Computed values

Al2Sr3Si2 (Immm, #71), n-type carriers; HSE06 + SOC; Seebeck coefficient at 900 K and a carrier concentration of 1e+18 cm⁻³ -7 μV/K; Seebeck coefficient at 900 K and a carrier concentration of 1e+19 cm⁻³ -7 μV/K; Seebeck coefficient at 900 K and a carrier concentration of 1e+20 cm⁻³ -6 μV/K; Seebeck coefficient at 900 K and a carrier concentration of 1e+21 cm⁻³ -4 μV/K
CdMgTe2 (Pmn21, #31), hole carriers; HSE06 + SOC; Seebeck coefficient at 900 K and a carrier concentration of 1e+18 cm⁻³ 650 μV/K; Seebeck coefficient at 900 K and a carrier concentration of 1e+19 cm⁻³ 453 μV/K; Seebeck coefficient at 900 K and a carrier concentration of 1e+20 cm⁻³ 261 μV/K; Seebeck coefficient at 900 K and a carrier concentration of 1e+21 cm⁻³ 96 μV/K